Calculated properties

compound & symmetry & case & functional & average sphere-integrated spin moment magnitude per Co atom [μ_B] & average sphere-integrated spin moment magnitude per Mn atom [μ_B] \\
\hline
Co$_x$Mn$_{1-x}$Si (x = 0.75) & P2$_1$3 & statistically disordered mixed crystal & DFT (r2SCAN) & 0.46 & 1.18 \\